Computed values

Formula, Symmetry, Case, Functional, Site-averaged isomer shift δIS (CaSnO3 or SnO2 reference) [mm/s]
LaTaPt2Sn2, "Pmn2_1, no. 31", Mössbauer hyperfine parameters of 119Sn, r²SCAN, 1.66
Ru2Zn3Sn2, Pnma, 119Sn Mössbauer spectrum, r²SCAN, 1.75
ditin pyrophosphate, "P-1, no. 2", Mössbauer hyperfine parameters of 119Sn, r2SCAN+rVV10, 3.34
Sn3Sb8, "R-3m, no. 166", Mössbauer hyperfine parameters of 119Sn, r2SCAN+rVV10, 2.82
InSnSb, "R3m, no. 160", Mössbauer hyperfine parameters of 119Sn, r2SCAN+rVV10, 2.60
La2Pd4Sn3, "Cmce, no. 64", Mössbauer hyperfine parameters of 119Sn, r²SCAN, 1.78